Compound; Space group; Functional; Volume after relaxation with a machine-learning potential only [Å³/atom]; MLIP formation energy of the MLIP-relaxed structure [eV atom⁻¹]; ΔE_hull from MLFF-only structural relaxation [meV atom⁻¹]
YScRuSn; F-43m, cubic; a learned potential, which relaxed it where DFT didn't; 20.67; -0.497; 237
Ag2Sr2O5; P42/m, tetragonal; a learned potential, which relaxed it where DFT didn't; 14.69; -1.400; 113
NiAl2; P6422, hexagonal; a learned potential, which relaxed it where DFT didn't; 13.39; -0.334; 196
Cs3AsF6; C2/m, monoclinic; the learned potential PET-MAD, at its own relaxed structure and not DFT's; 22.56; -2.644; 75
CaCl2O8; C2/c, monoclinic; a learned potential, which relaxed it where DFT didn't; 13.25; -0.699; 101
LiAgAl2; P4/mmm; a learned potential, which relaxed it where DFT didn't; 16.43; -0.067; 88
LaScPt2; Cmcm, orthorhombic; a learned potential, which relaxed it where DFT didn't; 20.91; -1.148; 41
Ti2NbO3; P-62m; the learned potential PET-MAD, at its own relaxed structure and not DFT's; 10.65; -2.592; 73
LiY2IrI2; P-3m1; a learned potential, which relaxed it where DFT didn't; 27.01; -1.126; 67
LaIrSe; P213, cubic; the learned potential PET-MAD, at its own relaxed structure and not DFT's; 22.87; -1.028; 514
MoN2H; P3m1, trigonal; a learned potential, which relaxed it where DFT didn't; 9.73; -0.119; 237
Sc4Zr4Si7; Amm2; a learned potential, which relaxed it where DFT didn't; 18.45; -0.746; 140